First-principles data

Compound	Space group	Method	Result
KEuPS4	Pnma	r²SCAN+rVV10	site moments (Eu) 6.83 μB
KCoScCl6	C2	r²SCAN+U+rVV10	site moments (Co) 2.68 μB
KPbSnBr6	P-31c	r²SCAN+rVV10	site moments (Sn) 0.25 μB; site moments (Br) 0.09 μB
Cu2OI	I-42d	r²SCAN	site moments (Cu) 0.33 μB; site moments (O) 0.17 μB; site moments (I) 0.14 μB
Cs4Ca3PuCl12	Im-3m	r²SCAN+rVV10	site moments (Pu) 5.37 μB
NbRuRhCu	Pmmm	r²SCAN	site moments (Nb) -0.08 μB; site moments (Ru) 0.36 μB; site moments (Rh) 0.18 μB; site moments (Cu) 0.07 μB
Ac3Ni2ScO9	P-3m1	r²SCAN+U	site moments (Ni) 1.15 μB
LaMnNiGe2	I-4m2	r²SCAN	site moments (La) 0.04 μB; site moments (Mn) 3.65 μB; site moments (Ni) 0.32 μB; site moments (Ge) -0.05 μB